Computed values

Calculations on half-Heusler TiPtSn (space group F-43m) with DFT-HSE06 yield a cell volume V of 234.5 Å³ and a number of formula units Z of 4.
Calculations on BeAg2GeSe4 (space group Fmm2) with MACE-MPA-0 (machine-learned potential) yield a conventional cell volume (32 atoms) of 756.9 Å³.
With DFT-PBEsol, we obtain for Co3Ni3Al5Ge (space group Cmm2, #35) a conventional cell volume of 277.8 Å³, a number of formula units Z of 2 and a volume per atom of 11.57 Å³.
Calculations on ScZrAg4 (space group P4/mmm, #123) with DFT-HSE06 yield a cell volume (6 atoms) of 113.2 Å³.